{"compound": "V2 W1", "space_group": "Fd-3m", "method": "DFT-PBEsol", "mean density of states in a window of roughly ±0.2 eV centred on E_F [states/eV per atom]": 0.538, "G_VRH [GPa]": 100.9, "isotropic Young's modulus in the Voigt–Reuss–Hill (VRH) scheme [GPa]": 267.1, "single-crystal elastic constant C11 [GPa]": 395.4, "single-crystal elastic constant C12 [GPa]": 180.3, "single-crystal elastic constant C44 [GPa]": 96.70}
{"compound": "Ni1 Ru1", "space_group": "P4/mmm", "method": "DFT-PBE", "mean density of states in a window of roughly ±0.2 eV centred on E_F [states/eV per atom]": 1.379, "average Fermi velocity [10⁵ m/s]": 3.713}
{"compound": "niccolite (nickel arsenide)", "method": "DFT-PBEsol", "mean density of states in a window of roughly ±0.2 eV centred on E_F [states/eV per atom]": 0.567, "unscreened plasma energy averaged over polarisation directions [eV]": 6.551, "ħω_p,ab [eV]": 6.513, "intraband plasma energy for polarisation parallel to the c axis [eV]": 6.627, "directionally averaged resistivity–mean free path product [10⁻¹⁶ Ω m²]": 8.001, "basal-plane ρλ [10⁻¹⁶ Ω m²]": 8.166}
{"compound": "HfZrCAs", "space_group": "P4/mmm", "method": "PBE+SOC", "mean density of states in a window of roughly ±0.2 eV centred on E_F [states/eV per atom]": 0.324, "average Fermi velocity [10⁵ m/s]": 7.237}